{"formula": "Ag5Se2F", "sg": "Cm, No. 8", "xc": "r²SCAN", "number of electrons in occupied 4d states per Ag atom": 9.8, "occupied Ag 4d band centre relative to EF [eV]": -3.98, "number of electrons in occupied 4p states per Se atom": 4.8, "occupied Se 4p band centre relative to EF [eV]": -3.01, "number of electrons in occupied 2p states per F atom": 5.7, "occupied F 2p band centre relative to EF [eV]": -3.71}
{"formula": "Ag2Zn8Ga", "sg": "C2/m", "xc": "r²SCAN", "cell volume per atom [A^3/atom]": 15.1}
{"formula": "NpLi3O4", "sg": "I4/mmm, No. 139", "xc": "r²SCAN", "energy above hull (E_hull) [meV/atom]": 9, "cohesive energy per atom [eV/atom]": 5.27, "mass density [g/cm³]": 6.43, "SOC-corrected formation energy [eV/atom]": -2.728}
{"formula": "AlCu2La", "sg": "P63/mmc, No. 194", "xc": "r²SCAN", "mean Bader charge on lanthanum atoms [e]": 1.40, "mean Bader charge on copper atoms [e]": -1.20, "mean Bader charge on aluminum atoms [e]": 1.01}
{"formula": "Lu(BH4)3", "sg": "Fm-3c", "xc": "r²SCAN", "ηQ(H)": 0.23, "H quadrupolar coupling magnitude [MHz]": 0.119, "max. NQR freq. (H) [MHz]": 0.096}
{"formula": "ZnK2Te2", "sg": "Ibam, No. 72", "xc": "r2SCAN+rVV10 shifted to the HSE06 gap", "n∞": 2.19, "optical permittivity ε_opt": 4.81, "real refractive index (589 nm)": 2.33, "double refraction at long wavelengths": 0.112, "birefringence Δn at 589 nm": 0.134, "V-number": 11}
{"formula": "1T-HfS2", "sg": "P-3m1", "case": "at 4 GPa", "xc": "r2SCAN+D3(BJ)", "lowest zone-center optical phonon frequency (negative if imaginary) [cm⁻¹]": 170.8}
{"formula": "GaIn5Mg6", "sg": "Cmmm, No. 65", "xc": "r²SCAN", "number of electrons in occupied 4p states per Ga atom": 2.8, "occupied Ga 4p band centre relative to EF [eV]": -2.89}